DFT results

| Compound | Space group | Theory | Remark | Result |
|---|---|---|---|---|
| Sr3Ag4Sn4 | Immm | r2SCAN | - | volume of the conventional unit cell 604.1 Å³; number of formula units Z 2; volume per atom 27.46 Å³ |
| TlTaO3 | R3m | r2SCAN | - | conventional cell volume (hexagonal axes, Z = 3) 201.8 Å³; volume per atom 13.45 Å³ |
| ordered AlP$_{0.5}$As$_{0.5}$ | R3m | PET-MAD-S 1.6 (machine-learned potential) | - | volume of the conventional unit cell (hexagonal axes) 260.4 Å³; number of atoms in the cell 12 |
| Ca3Al2O6 | I4/mmm | r2SCAN | - | volume of the conventional unit cell (22 atoms) 252.3 Å³; volume per atom 11.47 Å³ |
| Al$_2$STe$_2$ | Imm2 | WC | - | cell volume (10 atoms) 288.0 Å³ |
| MnNi5Al | P4/mmm | HSE06 | not the ground state; doubtful: it relaxed to a cell whose proportions differ from the given one's by over 8% | volume of the unit cell (7 atoms) 87.62 Å³ |
| CaFe$_2$Ge$_3$ | Cmcm | r2SCAN | - | unit cell volume 403.0 Å³; number of atoms in the cell 24; volume per atom 16.79 Å³ |
| Mg5VO6 | C2/m | MACE-MPA-0 (machine-learned potential) | - | volume of the conventional unit cell 239.3 Å³; number of formula units Z 2; volume per atom 9.970 Å³ |
| Rb$_3$CuSe$_2$ | R-3c | r²SCAN+rVV10 | - | cell volume (hexagonal axes) 1338 Å³; number of formula units Z 6 |
| Ca$_3$Mg | P4/mmm | r2SCAN | - | volume of the unit cell 149.5 Å³; number of formula units Z 1 |
| LiCrTi$_2$O$_6$ | R3 | r2SCAN | - | unit-cell volume (hexagonal axes) 296.1 Å³; number of atoms in the cell 30; volume per atom 9.870 Å³ |
| Ba$_2$GaSbO$_6$ | P4/mmm | PET-OMAD-S (machine-learned potential) | - | volume of the unit cell (Z = 1) 132.6 Å³ |
| Al$_3$BS$_6$ | P6$_3$ | HSEsol | - | unit cell volume 447.2 Å³; number of atoms in the cell 20 |
| HfZr2TaO8 | Amm2 | r2SCAN | - | unit-cell volume 265.2 Å³; number of formula units Z 2 |
| antifluorite diberyllium boride | Fm-3m | revTPSS | - | unit cell volume (Z = 4) 94.68 Å³; volume per atom 7.890 Å³ |
| ordered Ga$_{0.5}$Al$_{0.5}$P | I-42d | r2SCAN | - | unit cell volume (16 atoms) 326.2 Å³ |
| NbSiC$_2$ | P6$_3$mc | PET-OMat-S (machine-learned potential) | - | unit-cell volume 100.0 Å³; number of atoms in the cell 8 |
| NbSi$_3$C$_4$ | Cm | r²SCAN+D3(BJ)-ATM | - | volume of the unit cell 180.0 Å³; number of atoms in the cell 16 |
| sodium scandium tetrafluoride | P3 | r2SCAN | - | cell volume 189.5 Å³; number of formula units Z 3 |
| LiCuSb$_2$S$_4$ | Pmn2$_1$ | r²SCAN+rVV10 | - | volume of the unit cell (16 atoms) 338.7 Å³ |
| Ta$_2$Pb$_2$CS$_2$ | R-3m | vdW-DF3-opt2 | - | volume of the conventional unit cell (hexagonal axes) 422.1 Å³; number of atoms in the cell 21 |
| zircon-type scandium vanadate | I4$_1$/amd | PBEsol | - | volume of the unit cell 279.6 Å³; number of atoms in the cell 24 |
| CaPd$_4$Au$_3$ | Pmma | r2SCAN | - | unit cell volume 272.6 Å³; number of atoms in the cell 16; volume per atom 17.04 Å³ |
| Ba$_2$ZrTaO$_6$ | Fm-3m | PBEsol | - | cell volume V 561.7 Å³; number of formula units Z 4; volume per atom 14.04 Å³ |